Simulation summary

crystal, space group, case, method, remark, result
Co2PaReO8, Cmmm, -, r2SCAN+U, -, volume 11.8 Å³/atom
Cr0.5Ru0.5Si, P2_13, substitutionally disordered alloy, r²SCAN, -, mixing energy -19.1 meV/atom; interaction parameter -0.152 eV per shared site; density 6.83 g/cm³; volume above Vegard's law 0.3 %
amorphous (Ga2O3)0.399(SnO2)0.601, -, -, r2SCAN with HSE06's shift, a learned potential made the glass, refractive index at 633 nm 1.981
Hg2TeSe, I-42d, -, r2SCAN+rVV10, -, energy of formation -0.19 eV/atom